Computed values

NaY2SbO6 (space group R3, rhombohedral) by r2SCAN shifted to the HSE06 gap -> long-wavelength refractive index 1.83, electronic part of the relative permittivity (εel) 3.36, refractive index at 589 nm 1.86, long-wavelength Δn 0.032, refractive-index anisotropy at 589 nm 0.033, Abbe no. 45
KTaCl6 (space group C2/c, monoclinic) by r2SCAN+rVV10 shifted to the HSE06 gap -> long-wavelength refractive index 1.96, electronic part of the relative permittivity (εel) 3.82, refractive index at 589 nm 2.04, long-wavelength Δn 0.015, refractive-index anisotropy at 589 nm 0.022, Abbe no. 15
Na2HfSi4O11 (space group C2/c, monoclinic) by r2SCAN shifted to the HSE06 gap -> long-wavelength refractive index 1.59, electronic part of the relative permittivity (εel) 2.53, refractive index at 589 nm 1.60, long-wavelength Δn 0.015, refractive-index anisotropy at 589 nm 0.016, Abbe no. 66
C19H14NP (space group P-1) by r2SCAN+rVV10 shifted to the HSE06 gap -> long-wavelength refractive index 1.86, electronic part of the relative permittivity (εel) 3.45, refractive index at 589 nm 1.92, long-wavelength Δn 0.186, refractive-index anisotropy at 589 nm 0.215, Abbe no. 18
Sr2AcUO6 (space group P21/c, monoclinic) by r2SCAN+U shifted to the HSE06 gap -> long-wavelength refractive index 1.93, electronic part of the relative permittivity (εel) 3.73, refractive index at 589 nm 1.96, long-wavelength Δn 0.027, refractive-index anisotropy at 589 nm 0.029, Abbe no. 39
HfP2O7 (space group P-1, triclinic) by r2SCAN shifted to the HSE06 gap -> long-wavelength refractive index 1.60, electronic part of the relative permittivity (εel) 2.58, refractive index at 589 nm 1.62, long-wavelength Δn 0.033, refractive-index anisotropy at 589 nm 0.034, Abbe no. 64
Ca5Sn3S11 (space group P-1, triclinic) by r2SCAN+rVV10 shifted to the HSE06 gap -> long-wavelength refractive index 2.28, electronic part of the relative permittivity (εel) 5.21, refractive index at 589 nm 2.41, long-wavelength Δn 0.081, refractive-index anisotropy at 589 nm 0.105, Abbe no. 12
CaPt4P6 (space group C2/c, monoclinic) by r2SCAN shifted to the HSE06 gap -> long-wavelength refractive index 4.03, electronic part of the relative permittivity (εel) 16.3, refractive index at 589 nm 4.53, long-wavelength Δn 0.208, refractive-index anisotropy at 589 nm 0.128, direct optical absorption onset E_onset at 1 μm⁻¹ 0.98 eV
CaCrF4 (space group I4/mcm, tetragonal) by r2SCAN+U shifted to the HSE06 gap -> long-wavelength refractive index 1.50, electronic part of the relative permittivity (εel) 2.26, refractive index at 589 nm 1.51, long-wavelength Δn 0.004, refractive-index anisotropy at 589 nm 0.005, Abbe no. 80
Rb2Sr2UO6 (space group C2/m) by r2SCAN shifted to the HSE06 gap -> long-wavelength refractive index 1.75, electronic part of the relative permittivity (εel) 3.06, refractive index at 589 nm 1.78, long-wavelength Δn 0.074, refractive-index anisotropy at 589 nm 0.081, Abbe no. 35
C24H32CuN4O6 (space group P-1, triclinic) by r2SCAN+rVV10 shifted to the HSE06 gap -> long-wavelength refractive index 1.67, electronic part of the relative permittivity (εel) 2.79, refractive index at 589 nm 1.70, long-wavelength Δn 0.250, refractive-index anisotropy at 589 nm 0.272, Abbe no. 35
CsZn2SbBr8 (space group R-3, rhombohedral) by r2SCAN+rVV10 shifted to the HSE06 gap -> long-wavelength refractive index 2.08, electronic part of the relative permittivity (εel) 4.31, refractive index at 589 nm 2.18, long-wavelength Δn 0.011, refractive-index anisotropy at 589 nm 0.014, Abbe no. 13
Ni(BrO4)2·6H2O (space group P-3) by r2SCAN+rVV10 shifted to the HSE06 gap -> long-wavelength refractive index 1.64, electronic part of the relative permittivity (εel) 2.69, refractive index at 589 nm 1.66, long-wavelength Δn 0.002, refractive-index anisotropy at 589 nm 0.003, Abbe no. 61
ZnMnSn2O6 (space group R3, rhombohedral) by r2SCAN+U shifted to the HSE06 gap -> long-wavelength refractive index 1.98, electronic part of the relative permittivity (εel) 3.92, refractive index at 589 nm 2.04, long-wavelength Δn 0.044, refractive-index anisotropy at 589 nm 0.053, direct optical absorption onset E_onset at 1 μm⁻¹ 3.32 eV
Cd4AsTe2I (space group I-42m) by r2SCAN+rVV10 shifted to the HSE06 gap -> long-wavelength refractive index 2.65, electronic part of the relative permittivity (εel) 7.02, refractive index at 589 nm 2.96, long-wavelength Δn 0.008, refractive-index anisotropy at 589 nm 0.053, direct optical absorption onset E_onset at 1 μm⁻¹ 1.56 eV
Y2V2O7 (space group P-1, triclinic) by r2SCAN+U shifted to the HSE06 gap -> long-wavelength refractive index 2.20, electronic part of the relative permittivity (εel) 4.84, refractive index at 589 nm 2.07, long-wavelength Δn 0.604, refractive-index anisotropy at 589 nm 0.323, direct optical absorption onset E_onset at 1 μm⁻¹ 1.71 eV
TlHg2UF6 (space group Fm-3m) by r2SCAN+U shifted to the HSE06 gap -> long-wavelength refractive index 1.81, electronic part of the relative permittivity (εel) 3.28, refractive index at 589 nm 1.87, Abbe no. 17, direct optical absorption onset E_onset at 1 μm⁻¹ 2.97 eV, computed E_onset − Eg 0.16 eV
NaTl3Pu2Se6 (space group C2/m, monoclinic) by r2SCAN+rVV10 shifted to the HSE06 gap -> long-wavelength refractive index 3.14, electronic part of the relative permittivity (εel) 9.83, refractive index at 589 nm 2.76, long-wavelength Δn 0.224, refractive-index anisotropy at 589 nm 0.539, direct optical absorption onset E_onset at 1 μm⁻¹ 0.96 eV
PbS2O3 (space group Pbca, orthorhombic) by r2SCAN+rVV10 shifted to the HSE06 gap -> long-wavelength refractive index 2.11, electronic part of the relative permittivity (εel) 4.46, refractive index at 589 nm 2.18, long-wavelength Δn 0.092, refractive-index anisotropy at 589 nm 0.105, Abbe no. 24
Sr3TaAs3O (space group Pnma) by r2SCAN+rVV10 shifted to the HSE06 gap -> long-wavelength refractive index 2.69, electronic part of the relative permittivity (εel) 7.22, refractive index at 589 nm 3.38, long-wavelength Δn 0.383, refractive-index anisotropy at 589 nm 0.897, direct optical absorption onset E_onset at 1 μm⁻¹ 2.01 eV
FeInO3 (space group Pnma, orthorhombic) by r2SCAN+U shifted to the HSE06 gap -> long-wavelength refractive index 2.24, electronic part of the relative permittivity (εel) 5.04, refractive index at 589 nm 2.35, long-wavelength Δn 0.048, refractive-index anisotropy at 589 nm 0.049, Abbe no. 15
MoH2Br8 (space group C2/m) by r2SCAN+rVV10 shifted to the HSE06 gap -> long-wavelength refractive index 2.95, electronic part of the relative permittivity (εel) 8.68, refractive index at 589 nm 2.00, long-wavelength Δn 0.265, refractive-index anisotropy at 589 nm 1.157, direct optical absorption onset E_onset at 1 μm⁻¹ 1.10 eV
GdErAg2S4 (space group Cmm2, orthorhombic) by r2SCAN shifted to the HSE06 gap -> long-wavelength refractive index 2.59, electronic part of the relative permittivity (εel) 6.71, refractive index at 589 nm 2.80, long-wavelength Δn 0.091, refractive-index anisotropy at 589 nm 0.096, direct optical absorption onset E_onset at 1 μm⁻¹ 2.79 eV
TlScTe2 (space group P63/mmc, hexagonal) by r2SCAN+rVV10 shifted to the HSE06 gap -> long-wavelength refractive index 3.19, electronic part of the relative permittivity (εel) 10.2, refractive index at 589 nm 4.10, long-wavelength Δn 0.110, refractive-index anisotropy at 589 nm 0.361, direct optical absorption onset E_onset at 1 μm⁻¹ 1.87 eV
CsTl2FeCl5 (space group I4/mcm, tetragonal) by r2SCAN+U+rVV10 shifted to the HSE06 gap -> long-wavelength refractive index 1.91, electronic part of the relative permittivity (εel) 3.65, refractive index at 589 nm 1.96, long-wavelength Δn 0.031, refractive-index anisotropy at 589 nm 0.038, Abbe no. 25
KMgPdCl6 (space group C2, monoclinic) by r2SCAN+rVV10 shifted to the HSE06 gap -> long-wavelength refractive index 1.90, electronic part of the relative permittivity (εel) 3.61, refractive index at 589 nm 2.03, long-wavelength Δn 0.107, refractive-index anisotropy at 589 nm 0.178, direct optical absorption onset E_onset at 1 μm⁻¹ 1.90 eV
ErBO3 (space group C2/c) by r2SCAN shifted to the HSE06 gap -> long-wavelength refractive index 1.78, electronic part of the relative permittivity (εel) 3.17, refractive index at 589 nm 1.80, long-wavelength Δn 0.010, refractive-index anisotropy at 589 nm 0.010, Abbe no. 71 [lab value: ErBO3 (phase not stated): refractive index 1.825 (at 589 nm, greatest principal value)]
Ca4SnTe5 (space group I4/mmm, tetragonal) by r2SCAN+rVV10 shifted to the HSE06 gap -> long-wavelength refractive index 3.26, electronic part of the relative permittivity (εel) 10.7, long-wavelength Δn 0.706, refractive-index anisotropy at 589 nm 1.311, direct optical absorption onset E_onset at 1 μm⁻¹ 1.01 eV
C16H15NO2 (space group P-1, triclinic) by r2SCAN+rVV10 shifted to the HSE06 gap -> long-wavelength refractive index 1.76, electronic part of the relative permittivity (εel) 3.11, refractive index at 589 nm 1.82, long-wavelength Δn 0.278, refractive-index anisotropy at 589 nm 0.317, Abbe no. 20
Li3AgZr2S6 (space group C2/m, monoclinic) by r2SCAN shifted to the HSE06 gap -> long-wavelength refractive index 2.64, electronic part of the relative permittivity (εel) 6.99, refractive index at 589 nm 2.95, long-wavelength Δn 0.184, refractive-index anisotropy at 589 nm 0.303, direct optical absorption onset E_onset at 1 μm⁻¹ 1.97 eV
NaSbI4 (space group C2/m, monoclinic) by r2SCAN shifted to the HSE06 gap + SOC -> long-wavelength refractive index 2.56, electronic part of the relative permittivity (εel) 6.56, refractive index at 589 nm 3.07, long-wavelength Δn 0.118, refractive-index anisotropy at 589 nm 0.374, direct optical absorption onset E_onset at 1 μm⁻¹ 1.90 eV
Y6WO12 (space group R-3) by r2SCAN shifted to the HSE06 gap -> long-wavelength refractive index 2.01, electronic part of the relative permittivity (εel) 4.03, refractive index at 589 nm 2.05, long-wavelength Δn 0.039, refractive-index anisotropy at 589 nm 0.041, Abbe no. 32